First-principles data

DFT (LDA) predicts that hexagonal WSnS$_2$Se$_2$ (#187) has a unit cell volume of 121.4 Å³ and a number of atoms in the cell of 6. DFT-r2SCAN predicts that rhombohedral LiClF$_2$ (#166) has a unit cell volume (hexagonal axes, Z = 3) of 161.5 Å³ and a volume per atom of 13.46 Å³. DFT-r2SCAN predicts that monoclinic Sc$_{15}$GaTa$_{16}$O$_{64}$ (#5) has a unit cell volume (Z = 2) of 2223 Å³ and a volume per atom of 11.58 Å³. SCAN predicts that rock-salt GeSe (Fm-3m) has a unit cell volume (8 atoms) of 177.0 Å³.